Calculated properties

DFT-PBEsol predicts that fluorite-type CoSi2 (Fm-3m, No. 225) has a cell volume (Z = 4) of 149.9 Å³. DFT-PBEsol predicts that cubic MgTiNi4 (F-43m, No. 216) has a volume of the unit cell (Z = 4) of 294.3 Å³ and a volume per atom of 12.26 Å³. PET-OMat-S (machine-learned potential) predicts that tetragonal Zr4FeCo (I422, No. 97) has a conventional cell volume of 223.4 Å³, a number of formula units Z of 2 and a volume per atom of 18.62 Å³. r2SCANh gives triclinic Ag4TiIr3(SO4)8 (P-1, No. 2) a unit-cell volume of 607.7 Å³ and a number of atoms in the cell of 48. DFT-HSE06 predicts that orthorhombic Hg3S2Se (Imm2, No. 44) has a volume of the conventional unit cell (12 atoms) of 324.9 Å³. DFT-r2SCAN predicts that orthorhombic Sr3Ni4Si4 (Immm, No. 71) has a cell volume V of 414.3 Å³ and a number of formula units Z of 2. DFT-r2SCAN predicts that orthorhombic Au2MnAl (Cmmm, No. 65) has a conventional cell volume (Z = 6) of 389.0 Å³ and a volume per atom of 16.21 Å³. r2SCAN+rVV10 predicts that orthorhombic VOF (Pmn2_1, No. 31) has a unit-cell volume (6 atoms) of 64.62 Å³. DFT-r2SCAN gives tetragonal V2Ru3Zn (P4/mmm, No. 123) a volume of the conventional unit cell of 80.19 Å³ and a number of formula units Z of 1. DFT-r2SCAN gives Lu2AlBi3 (P63/mcm) a cell volume V of 385.8 Å³ and a number of atoms in the cell of 12. Stillinger-Weber (force field) predicts that Cd7S5Te2 (R3m) has a volume of the conventional unit cell (hexagonal axes, 42 atoms) of 1142 Å³ and a volume per atom of 27.18 Å³. PET-OMAD-S (machine-learned potential) predicts that BaMgAg2Al (C2) has a cell volume V of 726.9 Å³ and a number of formula units Z of 6. DFT (LDA) gives cubic Si4Ge3C (P-43m, No. 215) a unit cell volume (Z = 1) of 142.2 Å³. DFT-r2SCAN predicts that monoclinic Ca3In3Ga (C2/m, No. 12) has a volume of the conventional unit cell (28 atoms) of 784.3 Å³. PET-MAD (a learned potential that was trained on r2SCAN), at its own relaxed structure and not DFT's predicts that B2 ScPd has a conventional cell volume of 35.74 Å³ and a number of atoms in the cell of 2. r2SCAN+rVV10 gives tetragonal Na7SBr2 (P4/mmm, No. 123) a unit cell volume of 340.2 Å³ and a number of formula units Z of 1.